Simulation summary

Rh1 Sb1 Se1 (P2₁3, no. 198) by HSE06 + spin-orbit coupling → thermoelectric power of the undoped crystal at 600 K 635 μV K⁻¹, thermoelectric power of the undoped crystal at 900 K 365 μV K⁻¹
HgCd7Te8 (F-43m) by r2SCAN + spin-orbit coupling (remark: The undoped crystal's own electrons and holes change the coefficient by 10 μV/K or more up to 10¹⁸ per cm³ at 900 K, and the second set's often at heavier doping and lower temperature too. Those values hang on the gap, and on giving electrons and holes the same relaxation time. r2SCAN usually makes a gap too narrow. HSE06 gives these bands a gap of 1.00 eV) → thermoelectric power of the undoped crystal at 600 K -385 μV K⁻¹, thermoelectric power of the undoped crystal at 900 K -250 μV K⁻¹
Ag2CuPO4 (P1) by HSE06 + spin-orbit coupling → thermoelectric power of the undoped crystal at 900 K -645 μV K⁻¹
As1 Co1 S1 (Pmn2₁, no. 31) by r2SCAN + spin-orbit coupling (remark: The undoped crystal's own electrons and holes change the coefficient by 10 μV/K or more up to 10¹⁹ per cm³ at 300 K, up to 10²⁰ at 600 K and up to 10²⁰ at 900 K, and the second set's often at heavier doping and lower temperature too. Those values hang on the gap, and on giving electrons and holes the same relaxation time. r2SCAN usually makes a gap too narrow. HSE06 gives these bands a gap of 0.78 eV) → Seebeck coefficient Sa of the undoped material at 300 K 131 μV K⁻¹, Seebeck coefficient Sa of the undoped material at 600 K 99 μV K⁻¹, Seebeck coefficient Sa of the undoped material at 900 K 77 μV K⁻¹, Seebeck coefficient along b at zero doping and T = 300 K 67 μV K⁻¹, Seebeck coefficient along b at zero doping and T = 600 K 6 μV K⁻¹, Seebeck coefficient along b at zero doping and T = 900 K -31 μV K⁻¹
O4 Pd1 Zn2 (Imma, no. 74) by r2SCAN + spin-orbit coupling (remark: The undoped crystal's own electrons and holes change the coefficient by 10 μV/K or more up to 10¹⁸ per cm³ at 300 K, up to 10²⁰ at 600 K and up to 10²⁰ at 900 K, and the second set's often at heavier doping and lower temperature too. Those values, of which some even have their sign reversed, hang on the gap, and on giving electrons and holes the same relaxation time. r2SCAN usually makes a gap too narrow. HSE06 gives these bands a gap of 1.53 eV) → thermoelectric power of the undoped crystal at 300 K -261 μV K⁻¹, thermoelectric power of the undoped crystal at 600 K -170 μV K⁻¹, thermoelectric power of the undoped crystal at 900 K -131 μV K⁻¹
Te1 Zn1 (P6₄22, no. 181) by r2SCAN + spin-orbit coupling (remark: The undoped crystal's own electrons and holes change the coefficient by 10 μV/K or more up to 10¹⁸ per cm³ at 900 K, and the second set's often at heavier doping and lower temperature too. Those values hang on the gap, and on giving electrons and holes the same relaxation time. r2SCAN usually makes a gap too narrow. HSE06 gives these bands a gap of 1.28 eV) → thermoelectric power of the undoped crystal at 600 K -192 μV K⁻¹, thermoelectric power of the undoped crystal at 900 K -150 μV K⁻¹
Au1 Hf1 In1 (F4̄3m, no. 216) by HSE06 + spin-orbit coupling → thermoelectric power of the undoped crystal at 300 K -472 μV K⁻¹, thermoelectric power of the undoped crystal at 600 K -258 μV K⁻¹, thermoelectric power of the undoped crystal at 900 K -189 μV K⁻¹
P4 Sr5 (Cmce, no. 64) by r2SCAN + spin-orbit coupling (remark: The undoped crystal's own electrons and holes change the coefficient by 10 μV/K or more up to 10¹⁸ per cm³ at 900 K, and the second set's often at heavier doping and lower temperature too. Those values hang on the gap, and on giving electrons and holes the same relaxation time. r2SCAN usually makes a gap too narrow. HSE06 gives these bands a gap of 1.49 eV) → thermoelectric power of the undoped crystal at 600 K 67 μV K⁻¹, thermoelectric power of the undoped crystal at 900 K 1 μV K⁻¹